DFT results

Task: estimate the HSE06 + SOC result for GaN/In0.375Al0.625N on GaN(0001).
Answer: calculated first layer's gap 3.223 eV